DFT results

RPBE run on shandite-type Co3Sn2S2 finished: magnetic moment = 1.00 μB per formula unit
r²SCAN+rVV10 run on Y2NCl3 [Ibam] finished: total spin moment = 0.00 μB per formula unit
r2SCAN run on Ni2NbSi [Pmn21, orthorhombic] finished: net magnetic moment = 0.00 μB/formula unit
r²SCAN+rVV10 run on Si3SbBr [P3m1, trigonal] finished: net moment per formula unit = 0.00 μB
r2SCAN run on BaWCu2 [R-3m, rhombohedral] (remark: the magnetic order is undecided) finished: net magnetic moment = 0.37 μB/formula unit
r2SCAN run on BaHf2O5 [I4/mcm, tetragonal] finished: total magnetic moment = 0.00 μB per formula unit
PBE run on Eu2AgCuAs2 [P-6m2, hexagonal] (remark: another spin order may be lower) finished: total magnetic moment = 14.01 μB per formula unit
r²SCAN+rVV10 run on Sb11S18 [P1, triclinic] finished: total spin moment = 0.00 μB/formula unit